Crystal & Space group & Theory & Tuned short-range Fock exchange fraction α [%] & Spatial spread of the Wannier orbital on which the hybrid functional is tuned [Å²] \\
\hline
tetragonal ZnCN$_{2}$ & I-42d, no. 122 & an optimally tuned hybrid (PBE-based) & 30.1 & 1.20 \\
rhombohedral La$_{4}$Ti$_{3}$O$_{12}$ & R-3, no. 148 & an optimally tuned hybrid (PBE-based) & 21.4 & 1.36 \\